Computed values

Formula & Symmetry & Method & Magnitude of the Re quadrupole coupling constant [MHz] & Frequency of the uppermost Re NQR line [MHz] & EFG tensor eigenvalue V$_{zz}$ for B [×10²¹ V/m²] & (V$_{xx}$ − V$_{yy}$)/V$_{zz}$ at the B site & Magnitude of the B quadrupole coupling constant [MHz] & Frequency of the uppermost B NQR line [MHz] \\
\hline
titanium rhenium boride Ti$_2$ReB$_2$ & P4/mbm & r2SCAN & 869 & 261 & 0.41 & 0.17 & 0.405 & 0.204 \\